{"formula": "Cu₃VS₄(110) [P4̄3m] on an YCrO₃(100) [Pnma] substrate", "xc": "r2SCAN+rVV10", "shortest distance across the interface [Å]": 1.86}
{"formula": "Pm-3m TiRu(110) on P63mc AlN(11-20)", "xc": "r2SCAN+rVV10", "shortest distance across the interface [Å]": 1.98, "interface dipole barrier [eV]": 0.788}
{"formula": "W(110) [Im3̄m] on a LaN(100) [Fm3̄m] substrate", "xc": "r2SCAN+rVV10", "shortest distance across the interface [Å]": 1.96, "interface dipole barrier [eV]": 2.85}
{"formula": "Fm-3m YSb(100) on P63/mmc BaAgP(10-10)", "xc": "r2SCAN+rVV10", "shortest distance across the interface [Å]": 2.89, "interface dipole barrier [eV]": 0.35}
{"formula": "Cu(111) [Fm3̄m] on a CaSnO₃(0001) [R3̄] substrate", "xc": "r2SCAN+rVV10", "shortest distance across the interface [Å]": 2.71, "interface dipole barrier [eV]": 3.02}
{"formula": "HfN(100) [Fm3̄m] on a LiOH(001) [P4/nmm] substrate", "xc": "r2SCAN+rVV10", "shortest distance across the interface [Å]": 1.79, "interface dipole barrier [eV]": 2.13}
{"formula": "Hf(0001) [P6₃/mmc] on an InSe(0001) [P6₃/mmc] substrate", "xc": "r2SCAN+rVV10", "shortest distance across the interface [Å]": 2.54, "interface dipole barrier [eV]": -0.331}
{"formula": "YB₆(110) [Pm3̄m] on a CuInS₂(110) [I4̄2d] substrate", "xc": "r2SCAN+rVV10", "shortest distance across the interface [Å]": 1.85, "interface dipole barrier [eV]": 0.607}
{"formula": "TaO₂(100) [P4₂/mnm] on an Al₄C₃(0001) [R3̄m] substrate", "xc": "r2SCAN+rVV10", "shortest distance across the interface [Å]": 1.87, "interface dipole barrier [eV]": 1.45}
{"formula": "Pt(100) [Fm3̄m] on a HfO₂(101̄) [P2₁/c] substrate", "xc": "r2SCAN+rVV10", "shortest distance across the interface [Å]": 1.97, "interface dipole barrier [eV]": 0.860}
{"formula": "F-43m CdSe(111)A on R-3c Ga2O3(0001)", "xc": "r2SCAN+rVV10", "shortest distance across the interface [Å]": 2.40}
{"formula": "Fm-3m Ag(100) on I4/mmm Ba3In2O6(001)", "xc": "r2SCAN+rVV10", "shortest distance across the interface [Å]": 2.39, "interface dipole barrier [eV]": 1.44}
{"formula": "Co₂Si(101) [Pnma] on a Bi₂Te₃(0001) [R3̄m] substrate", "xc": "r2SCAN+rVV10", "shortest distance across the interface [Å]": 2.42}
{"formula": "ThTe(110) [Pm3̄m] on a CsPbF₃(110) [Pm3̄m] substrate", "xc": "r2SCAN+rVV10", "shortest distance across the interface [Å]": 2.16, "interface dipole barrier [eV]": -0.548}
{"formula": "R-3m Ti8C5(0001) on Cmcm InBr(010)", "xc": "r2SCAN+rVV10", "shortest distance across the interface [Å]": 2.53, "interface dipole barrier [eV]": 0.78}
{"formula": "F-43m BP(100) on Ia-3 Lu2O3(100)", "xc": "r2SCAN+rVV10", "shortest distance across the interface [Å]": 1.37, "interface dipole barrier [eV]": 3.10}
{"formula": "P-31m Ta2N(10-10) on Ia-3 Lu2O3(100)", "xc": "r2SCAN+rVV10", "shortest distance across the interface [Å]": 1.93, "interface dipole barrier [eV]": 2.45}
{"formula": "Hf(0001) [P6₃/mmc] on an InGaN₂(010) [Pmc2₁] [wurtzite (10-10)] substrate", "xc": "r2SCAN+rVV10", "shortest distance across the interface [Å]": 2.03, "interface dipole barrier [eV]": 0.18}
{"formula": "Al(100) [Fm3̄m] on an AgAlSe₂(110) [I4̄2d] substrate", "xc": "r2SCAN+rVV10", "shortest distance across the interface [Å]": 2.48, "interface dipole barrier [eV]": -0.475}
{"formula": "SiO₂(100) [P4₁2₁2] on a CdTe(100) [F4̄3m] substrate", "xc": "r2SCAN+rVV10", "shortest distance across the interface [Å]": 2.14}
{"formula": "P63/mmc RhTe(10-11) on Pnma SnS(100)", "xc": "r2SCAN+rVV10", "shortest distance across the interface [Å]": 2.28, "interface dipole barrier [eV]": 0.64}
{"formula": "TiSe₂(0001) [P3̄m1] on a MgI₂(0001) [P3̄m1] substrate", "xc": "r2SCAN+rVV10", "shortest distance across the interface [Å]": 3.67, "interface dipole barrier [eV]": 0.194}
{"formula": "B₆P(0001) [R3̄m] on a SiC(111)A [F4̄3m] substrate, lattice match 3", "xc": "r2SCAN+rVV10", "shortest distance across the interface [Å]": 1.91}
{"formula": "AuSn(101̄1) [P6₃/mmc] on an YNiSb(100) [F4̄3m] substrate", "xc": "r2SCAN+rVV10", "shortest distance across the interface [Å]": 2.59}